formula; space group; method; result
Tc2Th; P63/mmc; r2SCAN; "root-mean-square displacement of Th along one axis at 298 K 0.095 Å; root-mean-square displacement of Tc along one axis at 298 K 0.096 Å"
Ba2Cu3ErO6; P4/mmm; r2SCAN; "root-mean-square displacement of Ba along one axis at 298 K 0.087 Å; root-mean-square displacement of Er along one axis at 298 K 0.072 Å; root-mean-square displacement of Cu along one axis at 298 K 0.086 Å; root-mean-square displacement of O along one axis at 298 K 0.095 Å"
SrLaGa3O7; Cmm2; r2SCAN; "root-mean-square displacement of Sr along one axis at 298 K 0.094 Å; root-mean-square displacement of La along one axis at 298 K 0.083 Å; root-mean-square displacement of Ga along one axis at 298 K 0.075 Å; root-mean-square displacement of O along one axis at 298 K 0.102 Å"
Cs3Re3S4I4; Fm-3m; r²SCAN+rVV10; "root-mean-square displacement of Cs along one axis at 298 K 0.183 Å; root-mean-square displacement of Re along one axis at 298 K 0.112 Å; root-mean-square displacement of S along one axis at 298 K 0.130 Å; root-mean-square displacement of I along one axis at 298 K 0.168 Å"